Compound  Space group  Functional  Remark  K/μ  Longitudinal sound velocity v_L [km s⁻¹]  Shear sound velocity [km s⁻¹]  Average acoustic velocity [km s⁻¹]  Debye temperature [K]  Minimal lattice thermal conductivity (k_min) [W/mK]
cubic YMo2  Fd-3m, #227  r2SCAN  metallic, and in good metals electrons carry most of the heat  3.29  5.13  2.38  2.68  296  0.75
tetragonal Zr2CoPdCu2In2  P-4m2, #115  r2SCAN  metallic, and in good metals electrons carry most of the heat  2.42  4.88  2.52  2.82  329  0.85
trigonal Ba2HOBr  P3m1, #156  r2SCAN+rVV10  -  2.17  3.63  1.94  2.17  218  0.48
InSiS3  P-31m  r2SCAN+rVV10  -  1.80  4.15  2.35  2.61  278  0.63
tetragonal Ti2FeGa  P4/mmm, #123  r2SCAN  metallic, and in good metals electrons carry most of the heat  1.97  5.91  3.25  3.63  442  1.2
orthorhombic WCoIr2  Cmcm, #63  r2SCAN  metallic, and in good metals electrons carry most of the heat  2.01  5.27  2.88  3.21  400  1.1
hexagonal WMo3Te2Se6  P-6m2, #187  r2SCAN+rVV10  -  1.39  3.51  2.13  2.35  251  0.55
hexagonal Zr2RuGa3  P63/mmc, #194  r2SCAN  metallic, and in good metals electrons carry most of the heat  1.71  5.73  3.28  3.65  425  1.0
orthorhombic CaBiMn2O6  Pmn21, #31  r2SCAN+U  metallic, and in good metals electrons carry most of the heat  2.72  6.20  3.08  3.46  460  1.4
hexagonal BaP  P-62m, #189  r2SCAN+rVV10  -  2.17  3.96  2.11  2.36  219  0.44
triclinic SrGa2(P2O7)2  P-1, #2  r2SCAN  -  1.72  6.36  3.64  4.05  529  1.5
tetragonal TiTa4Mo5  P4/mmm, #123  r2SCAN  metallic, and in good metals electrons carry most of the heat  3.98  4.89  2.12  2.40  281  0.79
tetragonal MgPt2Al9  I41/amd, #141  r2SCAN  metallic, and in good metals electrons carry most of the heat  2.56  5.50  2.79  3.12  364  0.94
tetragonal Sc5Zn4Al  P4/mmm, #123  r2SCAN  metallic, and in good metals electrons carry most of the heat  1.65  5.71  3.30  3.67  412  0.97
orthorhombic Hf2ZrIrAu2Al3  Amm2, #38  r2SCAN  metallic, and in good metals electrons carry most of the heat  2.08  4.77  2.58  2.88  328  0.81
hexagonal ScAg3Zn2  P63/mmc, #194  r2SCAN  metallic, and in good metals electrons carry most of the heat  3.15  4.07  1.92  2.16  250  0.66
CaLa2Rh2  P4/mbm  r2SCAN  metallic, and in good metals electrons carry most of the heat  4.01  3.57  1.54  1.74  177  0.43
hexagonal Ba2Ca3Si7  P-62m, #189  r2SCAN  metallic, and in good metals electrons carry most of the heat  1.46  5.63  3.37  3.72  381  0.81
tetragonal Mn2FeGa  P4/mmm, #123  r2SCAN  metallic, and in good metals electrons carry most of the heat  1.63  4.93  2.87  3.18  400  1.1
monoclinic Ca2Mg4Zn3  C2/m, #12  r2SCAN  metallic, and in good metals electrons carry most of the heat  1.76  4.69  2.67  2.97  310  0.69
tetragonal TiFeIr4Zn2  P4/mmm, #123  r2SCAN  metallic, and in good metals electrons carry most of the heat  2.20  5.14  2.73  3.05  379  1.0
monoclinic PtV2S6  C2/m, #12  r2SCAN+rVV10  metallic, and in good metals electrons carry most of the heat  1.78  4.14  2.35  2.61  299  0.73
La4PtGa3  Pmm2  r2SCAN  metallic, and in good metals electrons carry most of the heat  3.18  3.33  1.57  1.77  175  0.40
HfCoGe2  P4/nmm  r2SCAN  metallic, and in good metals electrons carry most of the heat  1.70  4.80  2.75  3.06  363  0.91
tetragonal Y3Rh4In  P4/mmm, #123  r2SCAN  metallic, and in good metals electrons carry most of the heat  2.95  4.60  2.22  2.50  279  0.71
rhombohedral potassium beryllium fluoroborate  R32, #155  r2SCAN  -  1.32  6.65  4.09  4.51  592  1.6
trigonal La2AgAuGe2  P3m1, #156  r2SCAN  metallic, and in good metals electrons carry most of the heat  1.89  4.04  2.25  2.50  259  0.57
monoclinic Ta4NbIn  C2/m, #12  r2SCAN  metallic, and in good metals electrons carry most of the heat  2.59  4.42  2.23  2.50  281  0.70
tetragonal La2Pt3AuAl4  P-4m2, #115  r2SCAN  metallic, and in good metals electrons carry most of the heat  5.20  3.92  1.53  1.74  191  0.53
alpha-gadolinium pyrosilicate  -  r2SCAN  -  2.64  5.89  2.95  3.31  427  1.2
monoclinic MgSiS3  P21/m, #11  r2SCAN+rVV10  -  1.54  4.69  2.76  3.06  328  0.74
orthorhombic NiRhIr2  Pmm2, #25  r2SCAN  metallic, and in good metals electrons carry most of the heat  1.82  5.54  3.12  3.47  436  1.2